According to r2SCAN meta-GGA, Sr7H12Cl2 in P-6 (remark: signs depend on the cell's orientation) has a r11^el of -0.16 pm/V and a r22^el of -0.10 pm/V.
According to r2SCAN and r2SCAN+rVV10, ordered MgTe₀.₇₅Se₀.₂₅ in P4̄m2, tetragonal (remark: signs depend on the cell's orientation) has a r13^el of -1.39 pm/V and a r51^el of -1.39 pm/V.
According to r2SCAN meta-GGA, KBPO₄F in Cc, monoclinic (remark: signs depend on the cell's orientation) has a r53^el of 0.32 pm/V, a r31^el of 0.34 pm/V, a r21^el of -0.41 pm/V, a r62^el of -0.41 pm/V, a r42^el of 0.17 pm/V and a r11^el of -0.15 pm/V.
According to r2SCAN and r2SCAN+rVV10, Sr₂GeSe₄ in Ama2, orthorhombic (remark: signs depend on the cell's orientation) has a r42^el of 3.31 pm/V, a r23^el of 3.54 pm/V, a r51^el of -2.70 pm/V, a r13^el of -2.80 pm/V and a r33^el of 1.15 pm/V.
According to r2SCAN meta-GGA, MgBeSe₂ in Cm, monoclinic (remark: signs depend on the cell's orientation) has a r42^el of 0.29 pm/V, a r23^el of 0.29 pm/V, a r11^el of -0.55 pm/V, a r62^el of 0.20 pm/V, a r33^el of -0.35 pm/V and a r13^el of -0.32 pm/V.
According to r2SCAN meta-GGA, Cu₄ZrS₄ in I4̄2m, tetragonal (remark: signs depend on the cell's orientation) has a r41^el of 4.22 pm/V and a r63^el of 4.08 pm/V.
According to r2SCAN and r2SCAN+rVV10, CdBeTe₂ in Cm, monoclinic (remark: signs depend on the cell's orientation) has a r11^el of -2.39 pm/V, a r42^el of 1.65 pm/V, a r31^el of 1.49 pm/V, a r33^el of -1.43 pm/V, a r53^el of 1.58 pm/V and a r23^el of 1.75 pm/V.
At the r2SCAN and r2SCAN+rVV10 level, ordered Cd₀.₅Zn₀.₅Te in P4̄m2, tetragonal (remark: signs depend on the cell's orientation) shows a r51^el of 4.08 pm/V and a r13^el of 4.10 pm/V.
According to r2SCAN meta-GGA, Na₄SnO₃ in Cc, monoclinic (remark: signs depend on the cell's orientation) has a r51^el of 2.70 pm/V, a r13^el of 2.77 pm/V, a r31^el of -1.41 pm/V, a r53^el of -1.38 pm/V, a r11^el of -1.32 pm/V and a r23^el of -0.51 pm/V.
According to r2SCAN meta-GGA, GeAs₄S₈ in F4̄3m, cubic (remark: signs depend on the cell's orientation) has a r41^el of 0.70 pm/V.
According to r2SCAN meta-GGA, ordered Cd₀.₂Zn₀.₈Se in I4̄m2, tetragonal (remark: signs depend on the cell's orientation) has a r51^el of 2.46 pm/V and a r13^el of 2.48 pm/V.
At the r2SCAN meta-GGA level, BaIn(BF₄)F₂ in P1, triclinic (remark: signs depend on the cell's orientation) shows a r33^el of -2.44 pm/V, a r21^el of -0.08 pm/V, a r31^el of 0.48 pm/V, a r32^el of -0.27 pm/V, a r22^el of -0.08 pm/V and a r12^el of -0.09 pm/V.